Simulation summary

[vdW-DF3-opt2] RbBiTeS (R3m): E_form = -0.73 eV per atom
[PET-MAD-S 1.6 (machine-learned potential)] NbTa3 (P4/mmm) (remark: without LO-TO splitting): maximum zone-center phonon frequency (no LO-TO splitting) = 176 cm⁻¹
[r²SCAN] NbRuRhCu (P4mm), on the lattice of NbRuRhAl: calculated VBM–CBM gap = 0.00 eV
[r²SCAN] NaOH (Pbcm): net magnetic moment μ = 0.00 Bohr magnetons per atom